{"formula": "CdGa4P4Se", "sg": "R3m", "xc": "hybrid DFT (HSE06)", "computed band gap [eV]": 2.18}